compound  symmetry  theory  density ρ [g/cm3]  energy above the convex hull of competing phases [meV per atom]  cohesive energy (E_coh) [eV atom⁻¹]  measured
cubic SnO  P213, cubic  r2SCAN  6.16  150  4.30  SnO (P4/nmm): cohesive energy = 837.1 kJ/mol (standard enthalpy of atomisation at 298 K); SnO (cubic or tetragonal): density = 6.446 g/cm³